{"compound": "Sb2Te3", "space_group": "P-3m1", "system": "sheet, 2 layers", "method": "PET-OMAD-S+D3(BJ) (machine-learned potential)", "cleavage energy [J/m2]": 0.71}
{"compound": "MgGa2Se3Te", "space_group": "P1, #1", "system": "[010] axis strained uniaxially by -0.75%", "method": "r2SCAN meta-GGA", "softest optical mode frequency at q = 0 (negative if unstable) [cm-1]": 70.91, "average high-frequency dielectric constant": 6.313, "n_avg (long-wavelength limit, mean over directions)": 2.513}
{"compound": "SrAg2GeSe2S2", "space_group": "C2, #5", "method": "r2SCAN meta-GGA", "Ag 4d electron count per atom (filled states)": 9.8, "band center ε_4d − E_VBM of occupied Ag states [eV]": -4.43, "Ge 4s electron count per atom (filled states)": 1.2, "band center ε_4s − E_VBM of occupied Ge states [eV]": -11.20, "Ge 4p electron count per atom (filled states)": 2.2, "Se 4p electron count per atom (filled states)": 4.8}
{"compound": "Ra2SrV2O8", "space_group": "R3m, #160", "method": "r2SCAN meta-GGA", "V–O nearest-neighbor distance [angstrom]": 1.69, "Sr–O nearest-neighbor distance [angstrom]": 2.58, "Ra–O nearest-neighbor distance [angstrom]": 2.68}
{"compound": "ZrFe4B2", "space_group": "P4_2/mnm, #136", "method": "r2SCAN meta-GGA", "cell volume per atom [Å³/atom]": 11.0}
{"compound": "KZn4Sb3O12", "space_group": "R3, #146", "method": "r2SCAN meta-GGA", "ion-clamped dielectric constant (r²SCAN)": 3.75}
{"compound": "Cs2Rh3S4", "space_group": "Fmmm", "method": "r2SCAN+rVV10 shifted to the HSE06 gap", "refractive index along the a axis at 589 nm": 3.25, "index of refraction for b-polarized light (589 nm)": 3.24, "c-axis refractive index at 589 nm": 2.59}
{"compound": "Rb2Na2SeTe", "space_group": "P4mm, #99", "method": "PET-MAD-S 1.6 (machine-learned potential)", "bulk modulus B [GPa]": 20}
{"compound": "TlMgBiBr6", "space_group": "P312, #149", "method": "DFT-LDA", "second-order elastic constant C13 [GPa]": 16.97, "second-order elastic constant C33 [GPa]": 21.18, "second-order elastic constant C44 [GPa]": 9.11, "Poisson's ratio (Voigt–Reuss–Hill average)": 0.366, "speed of sound (longitudinal, polycrystalline) [km s⁻¹]": 2.433, "transverse acoustic velocity vT in polycrystalline form [km s⁻¹]": 1.119}
{"compound": "La2MgRh4Sb3", "space_group": "P-4m2", "method": "r2SCAN meta-GGA", "elastic stiffness C11 [GPa]": 171, "elastic stiffness C12 [GPa]": 67.8, "elastic stiffness C13 [GPa]": 111, "elastic stiffness C33 [GPa]": 154, "elastic stiffness C44 [GPa]": 40.8, "elastic stiffness C66 [GPa]": 25.4}
{"compound": "Sr3In2Al2", "space_group": "Immm, #71", "method": "r2SCAN meta-GGA", "Fermi-level DOS projected onto Sr 4d orbitals (per eV per Sr atom)": 0.50, "Fermi-level DOS projected onto In 5s orbitals (per eV per In atom)": 0.010, "Fermi-level DOS projected onto In 5p orbitals (per eV per In atom)": 0.71, "Fermi-level DOS projected onto Al 3p orbitals (per eV per Al atom)": 0.60}
{"compound": "half-Heusler VCoSn", "space_group": "F-43m", "method": "DFT-LDA", "softest optical mode frequency at q = 0 (negative if unstable) [cm-1]": 234.7}
{"compound": "LaHP2O7·3H2O", "space_group": "Aea2, #41", "method": "r2SCAN+rVV10 shifted to the HSE06 gap", "n(0)": 1.57, "electronic dielectric constant": 2.48, "589 nm refractive index": 1.58, "birefringence in the long-wavelength limit": 0.025, "birefringence (λ = 589 nm)": 0.027, "νd": 76}
{"compound": "Nb0.25Zr0.75B2", "space_group": "P6/mmm", "system": "random alloy", "method": "r2SCAN meta-GGA", "ΔEf [eV atom⁻¹]": -0.98}
{"compound": "Ag2BeSnTe4", "space_group": "I-42m", "method": "Boltzmann equation in r2SCAN", "remark": "without scattering by electrons", "lattice thermal conductivity anisotropy ratio κ_max/κ_min at room temperature (BTE, r2SCAN)": 1.38, "minimum principal component of κph(300 K) from the BTE at the r²SCAN level [W/mK]": 1.73, "BTE-calculated mean phonon thermal conductivity κph at room temperature using the r²SCAN functional [W/mK]": 2.16}
{"compound": "La2Fe4Co13", "space_group": "R3m", "method": "r2SCAN meta-GGA", "Fermi-level DOS projected onto La 5d orbitals (per eV per La atom)": 0.50, "Fermi-level DOS projected onto La 4f orbitals (per eV per La atom)": 0.076, "Fermi-level DOS projected onto Fe 3d orbitals (per eV per Fe atom)": 0.42, "Fermi-level DOS projected onto Co 3d orbitals (per eV per Co atom)": 0.81}